Compound & Symmetry & Case & Method & Remark & Result \\
\hline
tetragonal Ti₂CO & I4₁/amd & - & r2SCAN & - & Bader partial charge averaged over Ti sites 1.74 e; Bader partial charge averaged over C sites -2.03 e; Bader partial charge averaged over O sites -1.45 e \\
CaHI & P4/nmm & sheet, 3 layers & HSE06+D3 & doubtful: the cell may not be fully relaxed & cleavage energy E_cl 0.18 J m⁻² \\
monoclinic Rb₂AgCu₂Cl₆ & C2/m & - & r2SCAN+U+rVV10 & - & cell volume per atom 25.7 Å³ per atom \\
tetragonal Sr₂RhPd₃In₄ & P4̄m2 & - & r2SCAN & - & mean Sr Bader volume 19.8 Å^3; mean Rh Bader volume 24.2 Å^3; mean Pd Bader volume 25.7 Å^3; mean In Bader volume 22.6 Å^3 \\
cubic TaMnFe₄ & F4̄3m & - & r2SCAN + SOC & - & μ_orb of Ta (spins ∥ a) -0.040 Bohr magnetons; μ_orb of Mn (spins ∥ a) -0.004 Bohr magnetons; μ_orb of Fe (spins ∥ a) 0.041 Bohr magnetons \\
monoclinic Nd₄Rh₄Ge₃ & C2/c & - & r2SCAN & - & bulk elastic modulus 107 GPa \\
monoclinic Ge₂SeS & P2₁/m & - & r2SCAN+rVV10 with HSE06 band edges & - & depth of the n-type pinning level below E_C 0.63 eV \\
rhombohedral KScIn₂Br₆ & R3 & 70% unlike-species pairs, R3 ordering & MACE-MPA-0 (machine-learned potential) & - & cell volume per atom 38.6 Å³ per atom \\
(130) orthorhombic SrNiH₃ surface & Cmcm & - & r2SCAN & - & γ_surf 0.68 J m⁻² \\
(100) orthorhombic PrSiP₃ surface & Pna2₁ & terminated by 2 P over Si, from the bulk band edges & r2SCAN & 4f levels left out & surface ionization energy 4.70 eV \\
C5H4N2O5Pb & P21/c & (001) surface, ending in H (out of PbH2O) over H (out of PbH2O), O (out of CO2N), H (out of CHON), CON (out of CHON), C3O, CON (out of CO2N), H, PbHO (out of PbH2O), PbHO (out of PbH2O) and H, from the bulk band edges & r2SCAN+rVV10 & - & E_vac − E_CBM 2.81 eV \\
triclinic CuP₁₀ & P1̄ & P-site S (S_P), Wyckoff 2i, x = 0.25, y = 0.91, z = 0.55, growth conditions giving the defect its lowest formation energy & r2SCAN+rVV10 with HSE06 band edges & - & defect formation energy at the valence band maximum (q = +1) 0.01 eV; defect formation energy at the valence band maximum (q = 0) 1.21 eV; defect formation energy at the valence band maximum (q = -1) 2.60 eV \\